Computed values

* In4AlAsSb4 in Imm2: SevenNet-0+D3(BJ) (machine-learned potential) unit cell volume (20 atoms) 650.2 Å³, volume per atom 32.51 Å³
* Y2CoTi2N5 in C2/m: DFT-r2SCAN unit cell volume (20 atoms) 221.2 Å³
* Li2ThBi2 in P-3m1: LDA+SOC unit cell volume (Z = 1) 133.0 Å³, volume per atom 26.59 Å³
* Zn6S5Se in C222: Stillinger-Weber (force field) unit cell volume 490.9 Å³, number of formula units Z 2
* rock-salt CdTe in Fm-3m: SCAN unit cell volume (Z = 4) 222.9 Å³
* Gd2Pt3AuGe4 in P-4m2: DFT-r2SCAN unit cell volume 189.1 Å³, number of atoms in the cell 10
* Y2InP in R-3m: r²SCAN+SOC unit cell volume (hexagonal axes, Z = 3) 315.7 Å³
* ScPtPd2 in P4/mmm: MACE-MPA-0 (machine-learned potential) unit cell volume (4 atoms) 65.35 Å³
* ordered SrIn0.75Al0.25 in Pmm2: BEEF-vdW unit cell volume (8 atoms) 283.9 Å³
* Na2BaP2 in I4/mmm: revTPSS unit cell volume 248.1 Å³, number of atoms in the cell 10, volume per atom 24.81 Å³
* CaMg2Bi2 in P-3m1: DFT-PBE unit cell volume 153.4 Å³, number of formula units Z 1
* Nb3Rh in Pm-3n: DFT-r2SCAN unit cell volume (8 atoms) 136.4 Å³, volume per atom 17.05 Å³
* Zr2Sn in P63/mmc: DFT-r2SCAN unit cell volume 132.5 Å³, number of formula units Z 2
* triniobium aluminide in Immm: DFT-r2SCAN unit cell volume (8 atoms) 141.1 Å³
* CaNi3CuAg in Amm2: PET-OMat-S (machine-learned potential) unit cell volume 183.3 Å³, number of formula units Z 2
* NiRu2Al in F-43m: PET-OMat-S (machine-learned potential) unit cell volume 212.1 Å³, number of atoms in the cell 16
* tetragonal strontium stannate: optB88-vdW unit cell volume 274.9 Å³, number of formula units Z 4
* ZrNbO4F in C2/m: DFT-PBEsol unit cell volume 503.1 Å³, number of atoms in the cell 28
* Ti7Au in P4/mmm: DFT-r2SCAN unit cell volume (Z = 1) 137.0 Å³
* Na2CdZn3AlGaS8 in P1: DFT-PBEsol unit cell volume 347.3 Å³, number of atoms in the cell 16
* Mg2Pd in Fm-3m: DFT (LDA) unit cell volume (Z = 4) 237.1 Å³
* MoPtSe4 in P2/m: rVV10 (remark: not the ground state) unit cell volume 133.7 Å³, number of atoms in the cell 6
* Tl3RuCl7 in Cm: r²SCAN+rVV10 unit cell volume 612.0 Å³, number of formula units Z 2
* Mo5Re2C5 in P-6m2: DFT-r2SCAN unit cell volume 133.4 Å³, number of formula units Z 1
* ZrTa3Si4 in Pmm2: PET-OMat-S (machine-learned potential) unit cell volume 133.5 Å³, number of atoms in the cell 8
* Ba2Pd4As2BiSb in Cmcm: DFT-r2SCAN unit cell volume 941.7 Å³, number of atoms in the cell 40, volume per atom 23.54 Å³
* NbWSi4 in C2/m: DFT-PBE unit cell volume (Z = 2) 170.9 Å³
* gallium niobate in P-4m2: DFT-PBEsol unit cell volume (Z = 1) 60.97 Å³
* Ir2Pt in P-3m1: DFT-r2SCAN unit cell volume (Z = 1) 43.88 Å³
* CaYCuAu in Amm2: DFT-r2SCAN unit cell volume (Z = 2) 187.0 Å³
* CaYAl2Si2 in C2/m: DFT-PBEsol unit cell volume (Z = 2) 246.5 Å³
* Ca4In2N in I4_1/amd: DFT-r2SCAN unit cell volume 694.7 Å³, number of formula units Z 4